We ran HSE on the oxygen self-interstitial (O_i) in Ba2O6SrTe [R-3, rhombohedral] and found that its ε(+/0) − Ev is 0.66 eV, its Ec − ε(+/0) is 4.62 eV, its ε(0/2−) − Ev is 3.40 eV and its Ec − ε(0/2−) is 1.88 eV.